With r²SCAN, we obtain for Mn3N [P6_322, #182] a net moment per formula unit of 0.00 μB.
With r²SCAN, we obtain for Mn3Fe4HgO12 [C2/m] (remark: another spin order may be lower) a magnetic moment of 4.32 μB/formula unit.
With r²SCAN, we obtain for K6PdF12 [R-3] a net moment per formula unit of 2.00 μB.
With PBE0, we obtain for ZnSCl2 [C2, #5] a magnetic moment per formula unit of 0.00 μB.
Calculations on RhAsSe [P21] with r2SCAN+rVV10 yield a total spin moment of 0.00 μB/formula unit.
With r2SCAN+rVV10, we obtain for Cr2NiPtN [P4/mmm, #123] (remark: another spin order may be lower) a net moment m per formula unit of 6.52 μB.
Calculations on Ti4Fe3Pd [P4/mmm, #123] with r²SCAN yield a net magnetic moment of 1.49 μB per formula unit.
Calculations on RePtS3Se [P3m1] with LDA (remark: another spin order may be lower) yield a total magnetic moment of 0.63 μB/formula unit.
Calculations on Ba2Rh9Cd2Zn6 [R-3m, #166] with r²SCAN yield a net moment m per formula unit of 0.00 μB.
Calculations on CuGaMo2O8 [C2/c, #15] with r²SCAN yield a total spin moment of 0.00 μB/formula unit.
With r2SCANh, we obtain for TlCu16B15Se32 [I-4] a net magnetic moment of 0.00 μB/formula unit.
Calculations on LaNiGa [P2_1/c, #14] with r2SCAN+rVV10 yield a total spin moment of 0.00 μB per formula unit.
Calculations on Fe2CoNi [I-4m2, #119] with SCAN (remark: another spin order may be lower) yield a magnetic moment of 7.91 μB/formula unit.
Calculations on uranyl sulfate [P-1, #2] with r2SCAN+rVV10 yield a net magnetic moment of 0.00 μB/formula unit.
Calculations on Sr4Nb2O9 [P2_1/c, #14] with HSE06 yield a net moment per formula unit of 0.00 μB.
Calculations on Mo5N4 [Cmmm, #65] with r²SCAN yield a net magnetic moment of 0.00 μB/formula unit.
With r²SCAN, we obtain for MnGeSe4 [C2/m, #12] (remark: another spin order may be lower) a magnetic moment of 2.84 μB/formula unit.
Calculations on CsAgBrCl2 [I4/mmm] with r2SCAN+rVV10 yield a net moment m per formula unit of 0.00 μB.
Calculations on Pd4AuBi [C2/m, #12] with LDA yield a net magnetic moment of 0.00 μB/formula unit.
With GGA-PBEsol, we obtain for Mn4Co3Ni [P4/mmm, #123] a total magnetic moment of 16.56 μB/formula unit.
Calculations on Dy2NF2 [P-3m1, #164] with r2SCAN+rVV10 (remark: 4f moments left out) yield a net magnetic moment of 0.00 μB/formula unit.
Calculations on CaMn2NbO6 [P1, #1] with HSE06 (remark: another spin order may be lower) yield a total magnetic moment of 1.0 μB per formula unit.
Calculations on Sc3Zr2Sb3 [P6_3/mcm, #193] with r²SCAN yield a total spin moment of 0.00 μB per formula unit.
Calculations on CuCr4AlSe8 [F-43m, #216] with optB86b-vdW yield a net magnetic moment of 11.97 μB/formula unit.